DFT results

When VGe3 (Pm-3n) is calculated with MACE-MPA-0 (machine-learned potential), the cell volume V (8 atoms) is 123.9 Å³.
We ran DFT-PBE on double perovskite Ca2CoReO6 and found that its cell volume (20 atoms) is 232.4 Å³.
When orthorhombic CaPtGa2Sn (#42) is calculated with DFT-r2SCAN, the conventional cell volume is 425.5 Å³, the number of formula units Z is 4 and the volume per atom is 21.28 Å³.
When Cr2O5 (P-1) is calculated with r²SCAN+U+rVV10, the volume of the unit cell is 183.0 Å³ and the number of atoms in the cell is 14.
We ran DFT-PBEsol on Pd12NiSn3 (P4/mmm) and found that its conventional cell volume is 242.7 Å³, its number of formula units Z is 1 and its volume per atom is 15.17 Å³.
We ran rMS-RPBEl on orthorhombic CsNaS2 (#44) and found that its unit cell volume is 343.9 Å³, its number of formula units Z is 2 and its volume per atom is 42.98 Å³.
We ran r²SCAN+D3(BJ) on ZrTiSn2Se8 (P2) and found that its cell volume (12 atoms) is 304.8 Å³.
When orthorhombic LaNi3Pt2 (#65) is calculated with DFT-r2SCAN, the conventional cell volume (12 atoms) is 190.2 Å³.
We ran DFT-r2SCAN on trigonal Ca6Sb3Br2Cl (#157) and found that its unit cell volume is 427.9 Å³ and its number of formula units Z is 1.
When rhombohedral LaPdAuZn (#160) is calculated with DFT-r2SCAN, the volume of the conventional unit cell (hexagonal axes) is 257.0 Å³ and the number of atoms in the cell is 12.
We ran mBEEF on orthorhombic Ba2GaSi3 (#25) and found that its unit cell volume is 154.4 Å³ and its number of atoms in the cell is 6.
We ran DFT-PBE on hexagonal HfW5N6 (#187) and found that its conventional cell volume (12 atoms) is 125.1 Å³.
We ran DFT-r2SCAN on trigonal KLiCa2(PO4)2 (#147) and found that its conventional cell volume (14 atoms) is 170.1 Å³.
We ran DFT-r2SCAN on tetragonal BAl2Sb3 (#119) and found that its volume of the unit cell (Z = 2) is 307.4 Å³.
We ran DFT-PBEsol on rhombohedral Sn4As3 (#166) and found that its volume of the unit cell (hexagonal axes, 21 atoms) is 517.9 Å³.
When LiRhSe2 (P-3m1) is calculated with DFT-r2SCAN, the cell volume V is 72.00 Å³, the number of atoms in the cell is 4 and the volume per atom is 18.00 Å³.
When tetragonal EuRu4B4 (#142) is calculated with DFT-r2SCAN, the unit cell volume (Z = 8) is 843.8 Å³ and the volume per atom is 11.72 Å³.
When trigonal Cs3RbNa2As2 (#156) is calculated with DFT-HSE06, the volume of the unit cell is 327.1 Å³, the number of atoms in the cell is 8 and the volume per atom is 40.89 Å³.
When beta-TiPt is calculated with DFT-r2SCAN, the volume of the conventional unit cell is 31.67 Å³, the number of formula units Z is 1 and the volume per atom is 15.84 Å³.
We ran PET-OMat-S (machine-learned potential) on rhombohedral Mg2Cu3Ag (#166) and found that its cell volume (hexagonal axes, Z = 3) is 282.0 Å³.
When trigonal Mn3Fe2Ni (#156) is calculated with DFT-r2SCAN, the unit cell volume (Z = 1) is 79.58 Å³.
When C15 HfZn2 is calculated with WC, the cell volume V (24 atoms) is 377.9 Å³.
When In4Te3S3 (P1) is calculated with SevenNet-0+D3(BJ) (machine-learned potential), the unit cell volume (10 atoms) is 295.5 Å³ and the volume per atom is 29.55 Å³.
When Zr3TaS8 (P2/m) is calculated with PBE+D3(BJ), the conventional cell volume is 248.7 Å³, the number of atoms in the cell is 12 and the volume per atom is 20.72 Å³.